DFT results

Within r2SCAN, Zn4SeS3 (P-43m, no. 215) (remark: signs depend on the cell's orientation) is found to have an ionic contribution to the Pockels coefficient r41 of 0.41 pm/V.
Within r2SCAN+rVV10, amorphous Sn68Ga14Al9In9 oxide (remark: a learned potential made the glass) is found to have an average Z*(Al) of 2.98 e, an average Z*(Ga) of 3.11 e, an average Z*(In) of 3.38 e, an average Z*(O) of -2.05 e and an average Z*(Sn) of 4.07 e.
Within r2SCAN, MoFePt6 (P4/mmm) is found to have a magnetization M of 0.0 μB/atom.
Within r2SCAN, titanium dioxide (I4/mmm, no. 139) is found to have a lowest Γ-point phonon frequency excluding acoustic modes (imaginary reported as negative) of 15.29 cm^-1.